1. amorphous Be0.6Hf0.4O1.4/4H-SiC: r2SCAN with hybrid band edges (remark: a learned potential made the glass; this method failed a lab check: barrier for electrons) conduction band offset (Be0.6Hf0.4O1.4 relative to 4H-SiC) 1.395 eV
2. H-terminated diamond (100) with a PdGa overlayer: r2SCAN with HSE06 band edges (remark: this method failed its lab check) ΦBn 4.89 eV, ΦBp 0.41 eV